{"compound": "C12H9ClN2O2Ru", "space_group": "P-1", "method": "r²SCAN+rVV10", "computed energy gap [eV]": 2.54}
{"compound": "Cl8CsK2Ru", "space_group": "P2/m", "method": "r²SCAN+rVV10", "electron occupation of the 5p subshell per cesium atom": 6.0, "occupied Cs 5p band centre relative to EF [eV]": -6.98, "electron occupation of the 3p subshell per potassium atom": 6.0, "occupied K 3p band centre relative to EF [eV]": -12.27, "electron occupation of the 4d subshell per ruthenium atom": 6.3, "occupied Ru 4d band centre relative to EF [eV]": -3.44}
{"compound": "BaSb2Sc", "space_group": "P2_1/c", "method": "r²SCAN, from the Fermi surface", "average Drude plasma frequency [eV]": 2.02}
{"compound": "RbFeP2O7", "space_group": "P21/c", "system": "(010) surface, ending in half a plane of O over O, O, O, FePO, P, Rb, O, O, O, O, Rb, P, FePO, O, O, O and 2 O, from the bulk band edges", "method": "r²SCAN+U", "conduction band minimum below the vacuum level [eV]": 5.05}